Simulation summary

According to r2SCAN+rVV10, tetragonal Sr$_{4}$As$_{2}$O (I4/mmm) has a unit cell volume (14 atoms) of 379.4 Å³.
At the Tersoff (force field) level, 39R-carborundum shows a cell volume V (hexagonal axes) of 786.6 Å³ and a number of formula units Z of 39.
According to Hartree-Fock, trigonal Al$_{3}$Ga$_{3}$P$_{4}$As$_{2}$ (P3m1) has a unit-cell volume of 265.1 Å³ and a number of formula units Z of 1.
At the DFT-r2SCAN level, orthorhombic Zn$_{3}$Mg$_{2}$SeS$_{4}$ (Cmc2$_{1}$) shows a unit cell volume of 857.2 Å³ and a number of formula units Z of 4.
According to SevenNet-l3i5 (machine-learned potential), trigonal barium iridium rhodium oxide (BaIrRhO$_{6}$) (P-31m) has a conventional cell volume of 277.0 Å³, a number of atoms in the cell of 18 and a volume per atom of 15.39 Å³.
According to DFT-r2SCAN, tetragonal barium copper indium germanide (Ba$_{2}$Cu$_{4}$InGe$_{3}$) (P-4m2) has a unit cell volume of 207.5 Å³ and a number of formula units Z of 1.
At the DFT-PBE level, SrNbB4 (P6/mmm) shows a unit-cell volume (Z = 1) of 67.26 Å³.
According to r2SCAN+U, monoclinic magnesium cobalt vanadium oxide (MgCo$_{2}$V$_{2}$O$_{8}$) (C2/m) has a cell volume of 286.0 Å³, a number of formula units Z of 2 and a volume per atom of 11.00 Å³.
According to DFT-r2SCAN, Zr2AuAg (I4/mmm) has a cell volume V of 155.8 Å³ and a number of formula units Z of 2.
According to DFT-PBEsol, V5Cr4 (I4/mmm) has a unit cell volume (Z = 2) of 216.7 Å³.
At the DFT-r2SCAN level, Ba2Sn3Ge (Pmm2) shows a unit cell volume of 206.9 Å³, a number of formula units Z of 1 and a volume per atom of 34.49 Å³.
According to DFT-r2SCAN, trigonal CuAgBaGeTe$_{4}$ (P3$_{1}$) has a conventional cell volume (Z = 3) of 782.9 Å³.
At the DFT-r2SCAN level, triclinic Ag$_{3}$InI$_{6}$O$_{18}$ (P-1) shows a cell volume V (56 atoms) of 877.0 Å³ and a volume per atom of 15.66 Å³.
According to DFT-r2SCAN, Lu2O2S (P-3m1) has a volume of the conventional unit cell (Z = 1) of 77.50 Å³.
At the DFT-r2SCAN level, ScRhGa3 (Pm-3m) shows a unit cell volume of 240.8 Å³ and a number of formula units Z of 3.
According to DFT-r2SCAN, Mg3TeSe2 (Cmc21) has a unit cell volume (Z = 4) of 686.2 Å³ and a volume per atom of 28.59 Å³.